Calculated properties

According to Meep, on r2SCAN with the gap of HSE06, Zn2Te3O8 (C2/c) has an efficiency of a flat lens's zone at 532 nm of 27.3 %.